Computed values

- CaY2Se2S2 (space group Pnma): r2SCAN+rVV10 bulk modulus 63 GPa
- Dy2InGe2 (space group P4/mbm): r2SCAN bulk modulus 76 GPa
- Y5SiTe4 (space group I4/m): r2SCAN+rVV10 bulk modulus 66 GPa
- Sc4Co7Si6 (space group Im-3m): r2SCAN bulk modulus 159 GPa
- Ba2PdPt (space group P21/m): r2SCAN bulk modulus 39 GPa
- Ba2LaSbO6 (space group Fm-3m): r2SCAN bulk modulus 131 GPa
- Y2HfO5 (space group Cmcm): r2SCAN bulk modulus 153 GPa
- CoNi2 (space group I41/amd): PBEsol bulk modulus 234 GPa
- AgInTeSe (space group I212121): r2SCAN bulk modulus 45 GPa
- Mo3Ni (space group Pm-3n): r2SCAN bulk modulus 265 GPa
- ordered Ba0.25Sr0.75InAs0.5P0.5 (space group Cm), 2 + 2 superlattice: PET-MAD-S 1.6 (machine-learned potential) bulk modulus 35 GPa
- W4Nb7Mo (space group I4/mmm): PBEsol bulk modulus 235 GPa